First-principles data

- Ga2Ni4Y3 [C2/m]: DFT (r2SCAN) real part of the relative permittivity at 633 nm -3.0, ε2 at 633 nm 17
- ordered BaMg2In0.5Ga1.5 [P-4m2]: DFT (r2SCAN) real part of the relative permittivity at 633 nm 1.4, ε2 at 633 nm 13
- O6PtRa2Sc [Fm-3m]: DFT (r2SCAN) real part of the relative permittivity at 633 nm 3.9, ε2 at 633 nm 0.60
- BHfRh3 [Pm-3m]: DFT (r2SCAN) real part of the relative permittivity at 633 nm 8.3, ε2 at 633 nm 15
- Sr2LaInO [P4/mmm]: r²SCAN+rVV10 real part of the relative permittivity at 633 nm 0.24, ε2 at 633 nm 16
- Cr4Si5Zr2 [Ibam]: DFT (r2SCAN) real part of the relative permittivity at 633 nm 5.1, ε2 at 633 nm 22
- ZrSnSe4 [Pmn21]: r²SCAN+rVV10 real part of the relative permittivity at 633 nm 7.2, ε2 at 633 nm 7.8
- BaCuGa3 [Cmcm]: DFT (r2SCAN) real part of the relative permittivity at 633 nm -6.7, ε2 at 633 nm 15
- SrCu4AsP2 [P4/mmm]: DFT (r2SCAN) real part of the relative permittivity at 633 nm 6.6, ε2 at 633 nm 8.8
- AgAuSrZn [R3m]: DFT (r2SCAN) real part of the relative permittivity at 633 nm -12, ε2 at 633 nm 6.7
- YPdIn5 [P4/mmm]: DFT (r2SCAN) real part of the relative permittivity at 633 nm -10, ε2 at 633 nm 30
- C4CuTi8 [C2/m]: DFT (r2SCAN) real part of the relative permittivity at 633 nm 0.23, ε2 at 633 nm 13
- Al3Cu2Hf2NiTi [Amm2]: DFT (r2SCAN) real part of the relative permittivity at 633 nm 0.59, ε2 at 633 nm 23
- BMoV [Pnma]: DFT (r2SCAN) real part of the relative permittivity at 633 nm 3.2, ε2 at 633 nm 27
- Al4Au3Ca2Sn [P-4m2]: DFT (r2SCAN) real part of the relative permittivity at 633 nm -2.4, ε2 at 633 nm 19
- SbN2Te2 [C2/m]: r²SCAN+rVV10 real part of the relative permittivity at 633 nm 8.5, ε2 at 633 nm 2.8
- AsAu5Ca6 [Immm]: DFT (r2SCAN) real part of the relative permittivity at 633 nm -4.3, ε2 at 633 nm 11
- CrRh4Ir [Cmmm]: DFT (r2SCAN) real part of the relative permittivity at 633 nm -23, ε2 at 633 nm 42
- AuTh2 [I4/mcm]: DFT (r2SCAN) real part of the relative permittivity at 633 nm -20, ε2 at 633 nm 26
- AlZr5 [P4/mmm]: DFT (r2SCAN) real part of the relative permittivity at 633 nm -4.3, ε2 at 633 nm 19
- As2PSn4 [I-42m]: r²SCAN+rVV10 real part of the relative permittivity at 633 nm 4.3, ε2 at 633 nm 19
- Y2Pt4ZnAl3 [P-4m2]: DFT (r2SCAN) real part of the relative permittivity at 633 nm -7.9, ε2 at 633 nm 14
- B2CoSc [Pnma]: DFT (r2SCAN) real part of the relative permittivity at 633 nm 6.4, ε2 at 633 nm 17
- Pt2RhYZn3Zr2 [Amm2]: DFT (r2SCAN) real part of the relative permittivity at 633 nm 1.7, ε2 at 633 nm 19